r²SCAN + spin-orbit coupling predicts that positive charge carriers (holes) in monoclinic disodium cyanamide (Na$_{2}$CN$_{2}$) (space group C2/m, No. 12) has a Seebeck coefficient at 900 K (doping 1e+18 per cm³) of 895 μV/K, a Seebeck coefficient at 900 K (doping 1e+19 per cm³) of 697 μV/K, a Seebeck coefficient at 900 K (doping 1e+20 per cm³) of 498 μV/K and a Seebeck coefficient at 900 K (doping 1e+21 per cm³) of 302 μV/K.
r2SCAN predicts that a (100)-oriented surface of orthorhombic Rh$_{6}$Zn$_{5}$Si (rhodium zinc silicide) (space group Immm, No. 71) (top layer Rh$_{6}$Zn$_{5}$Si, then Rh$_{6}$Zn$_{5}$Si) has a tensile surface stress averaged over directions of 2.4 N/m.
PBEsol gives trigonal Mg$_{2}$STe (space group P3m1, No. 156) a volume of 27.5 Å³ per atom.
r2SCAN predicts that tetragonal Zr$_{4}$AlAs (zirconium aluminum arsenide) (space group P4/mcc, No. 124) has a bulk modulus of 117 GPa.
r2SCAN gives tetragonal Pd$_{9}$Cu$_{2}$Sb (palladium copper antimonide) (space group P4/mmm, No. 123) a mean Bader charge (Pd) of -0.15 e, a mean Bader charge (Cu) of 0.30 e and a mean Bader charge (Sb) of 0.71 e.
r2SCAN predicts that orthorhombic Ti$_{5}$As$_{3}$ (titanium arsenide) (space group Pnma, No. 62) has a nearest neighbours (Ti–As) of 2.48 Å.
r²SCAN+rVV10 with HSE06 band edges gives BeO(10$\bar{1}$0) [P6$_{3}$mc] covered by GaN(10$\bar{1}$0) [P6$_{3}$mc], lattice match 3 a valence offset (film less substrate) of 2.31 eV and a conduction offset (film less substrate) of -4.09 eV.
r²SCAN + spin-orbit coupling gives monoclinic potassium pyruvate (C$_{3}$H$_{3}$KO$_{3}$) (space group P2$_{1}$/c, No. 14) a valence spin splitting of 0.00 meV, a valence spin splitting coefficient α of 0.00 eV Å, a conduction spin splitting of 0.00 meV and a conduction spin splitting coefficient α of 0.00 eV Å.
HSE06 predicts that Ta in an interstitial position in β-silicon nitride (space group P6$_{3}$/m, No. 176) has a transition level above valence band (0/-1) of 5.23 eV and a transition level below conduction band (0/-1) of 0.54 eV.
r²SCAN+U gives orthorhombic Gd$_{2}$CrSbO$_{7}$ (space group Imma, No. 74) an energy above hull of 0.0 meV/atom, a density of 7.35 g/cm³ and a formation energy with spin-orbit coupling of -2.904 eV/atom.
r²SCAN+rVV10 shifted to the HSE06 gap predicts that Ba4RhAsI2 (space group P2/m) has a refractive index at long wavelengths of 2.77, an electronic permittivity of 7.65, a refractive index at 589 nm of 3.56, a birefringence at long wavelengths of 0.139, a birefringence at 589 nm of 0.741 and an onset of direct absorption at 1 per μm of 1.56 eV.
r²SCAN+rVV10 gives monoclinic C$_{6}$H$_{16}$Cu$_{2}$F$_{4}$N$_{2}$O$_{6}$P$_{2}$ (space group P2$_{1}$/c, No. 14) an electron mass (along b) of 10 m_e and an electron mass (along c) of 25 m_e.
r²SCAN+rVV10 gives C10H12BN3O2 (space group Pc) a field gradient Vzz (B) of -1.33 ×10²¹ V/m², a field gradient's asymmetry (B) of 0.78, a quadrupole coupling size (B) of 1.30 MHz and a highest NQR line (B) of 0.714 MHz.
r²SCAN + spin-orbit coupling gives hexagonal LiDyGe (lithium dysprosium germanide) (space group P$\bar{6}$2m, No. 189) (remark: The undoped crystal's own electrons and holes change the coefficient by 10 μV/K or more up to 10²⁰ per cm³ at 300 K, up to 10²⁰ at 600 K and up to 10²¹ at 900 K, and the second set's often at heavier doping and lower temperature too. Those values, of which some even have their sign reversed, hang on the overlap, and on giving electrons and holes the same relaxation time. r2SCAN can close a real gap. In the DFT code and without spin-orbit coupling, HSE06 gives these bands no gap) a undoped carriers of each sign (300 K) of 3.8e+19 per cm³, a undoped carriers of each sign (600 K) of 7.6e+19 per cm³ and a undoped carriers of each sign (900 K) of 1.3e+20 per cm³.
SOGGA predicts that MgGeF6 (space group Fm-3m) (on the lattice of MgTiF6) has a lowest optical phonon at the zone centre (negative if imaginary) of 40.04 cm⁻¹, a mean electronic relative permittivity of 1.927, a long-wavelength refractive index (mean over directions) of 1.388 and a birefringence (extraordinary less ordinary index) of 0.000.
r²SCAN+U gives monoclinic Mo(PO$_{4}$)F (space group C2/m, No. 12) (remark: Some of its fitted couplings may be false, so none of these values can be relied on) a Curie Weiss temperature of -4.9 K.
HSE06+D3 gives BeS (space group P-3m1) (-1% biaxial strain in the (0001) plane) a volume of 15.5 Å³ per atom.
PET-OMAD-S (machine-learned potential) predicts that InGaN2 (space group Pmc21) has a bulk modulus of 153 GPa.
r2SCAN predicts that monoclinic intermetallic Fe$_{2}$Ni$_{2}$Cu (space group C2/m, No. 12) has a mean Bader basin volume (Fe) of 10.9 Å³, a mean Bader basin volume (Ni) of 11.7 Å³ and a mean Bader basin volume (Cu) of 11.4 Å³.
LDA gives hexagonal CsZnAs (cesium zinc arsenide) (space group P6$_{3}$/mmc, No. 194) an electron effective mass of 0.30 electron masses.
HSE06 gives substitutional Te on the Al site in non-crystalline Al-N (50 at.% N, balance Al) (average over sites) (remark: this method failed its lab check in oxides; a learned potential made the glass) a transition level below conduction band (+3/+1) of 3.24 eV.
r2SCAN gives monoclinic Na$_{7}$Ga$_{2}$P$_{5}$ (sodium gallium phosphide) (space group P2$_{1}$/m, No. 11) an electrons per atom (filled shells, Ga 4s) of 1.0, a band centre from the valence band top (filled shells, Ga 4s) of -7.27 eV, an electrons per atom (filled shells, Ga 4p) of 2.0, an electrons per atom (filled shells, P 3p) of 4.2 and a band centre from the valence band top (filled shells, P 3p) of -2.32 eV.
r²SCAN+U gives tetragonal Rb$_{2}$KMn$_{2}$F$_{7}$ (rubidium potassium manganese fluoride) (space group I4/mmm, No. 139) a calculated least direct gap of 4.03 eV.
PBEsol predicts that a (010)-oriented surface of triclinic VSb$_{3}$O$_{7}$ (space group P$\bar{1}$, No. 2) has a surface energy of 0.34 J/m².